(010) Pt₅Rh₆Ta surface [Cmmm], 5.8 Å slab
functional: LDA
work function: 5.3 eV

(061) NbTaB surface [Cmcm]
functional: r2SCAN+rVV10
work function: 4.7 eV

Ca2FeN2 [C2/m], (001) surface, 5.6 Å film
functional: HSE06
remark: not the ground state; doubtful
work function: 2.0 eV

(010) Be₃Ru surface [Pnma]
functional: r2SCAN
work function: 4.1 eV

(100) CuFeSb surface [P4/nmm], CuFeSb termination above CuFeSb
functional: r2SCAN
work function: 4.5 eV

(10-11) Al₄AuSrGe₂ surface [R-3m], Al termination above Ge
functional: r2SCAN
work function: 4.8 eV

(110) antiperovskite SnMn₃N surface [Pm-3m], MnSnN termination above 2 Mn
functional: r2SCAN
work function: 4.4 eV

Hf2NbSb [P4/mmm], (100) surface, ending in half a plane of NbSb over 2 Hf
functional: r2SCAN
work function: 4.0 eV

(100) FeScSi surface [P4/nmm], 7.8 Å slab
functional: HSE12s
remark: doubtful
work function: 3.8 eV

(100) Mn₄As₃ surface [C2/m], half a layer of Mn termination above As
functional: r2SCAN
work function: 4.4 eV

(101) SnCoY surface [Pnma]
functional: r2SCAN
work function: 3.4 eV

(0001) plutonium monosulfide surface [R-3m], Pu termination above S
functional: r2SCAN
work function: 3.2 eV